Computed values

Compound & Space group & System & Theory & Static permittivity, as AMSET was given it & Polar phonon's effective energy [meV] \\
\hline
GeSi$_2$Te$_6$ & C2/c, No. 15 & - & phonons at Γ and the response to a field (r2SCAN+rVV10) & 12.5 & 16 \\
pyrite-type RuTe$_2$ & - & temperature: 600, bands: hse06, carriers: holes, doping: 21 & phonons at Γ and the response to a field (r2SCAN) & 24.2 & 30 \\